Computed values

We ran PBEsol on cubic Co3IrN in No. 221 and found that its unit cell volume is 51.72 Å³ and its number of atoms in the cell is 5.
We ran B3LYP on klockmannite CuSe and found that its unit cell volume (12 atoms) is 258.0 Å³.
When hexagonal CsK2Cd3Sb3 in No. 193 is calculated with r2SCAN+rVV10, the unit cell volume (Z = 2) is 648.0 Å³.
We ran MACE-MPA-0 (a learned potential that was trained on PBE), at its own relaxed structure and not DFT's on AlAs and found that its unit cell volume is 187.0 Å³ and its number of formula units Z is 4.
We ran r2SCAN0 on L21 Ni2TiSn and found that its unit cell volume is 218.6 Å³ and its number of atoms in the cell is 16.
We ran MACE-MPA-0 (machine-learned potential) on ScGaO3 in R32 and found that its unit cell volume (hexagonal axes) is 329.7 Å³ and its number of atoms in the cell is 30.
When monoclinic TiZr2S5Se in No. 8 is calculated with PET-OMat-S+D3(BJ) (machine-learned potential), the unit cell volume (Z = 2) is 379.6 Å³.
We ran PBE on orthorhombic ordered Zr0.5Ti0.5O2 in No. 59 and found that its unit cell volume is 130.5 Å³ and its number of atoms in the cell is 12.
When Ag2MnGeO4 in Pc is calculated with PBE+U, the unit cell volume is 238.6 Å³, the number of formula units Z is 2 and the volume per atom is 14.91 Å³.
When orthorhombic AuAg in No. 59 is calculated with PBE, the unit cell volume is 71.14 Å³, the number of atoms in the cell is 4 and the volume per atom is 17.79 Å³.
We ran r2SCAN on trigonal CsGaMo2O8 in No. 147 and found that its unit cell volume is 214.8 Å³ and its number of atoms in the cell is 12.
When orthorhombic In2O3 in No. 43 is calculated with PBE (remark: doubtful), the unit cell volume is 511.3 Å³, the number of atoms in the cell is 40 and the volume per atom is 12.78 Å³.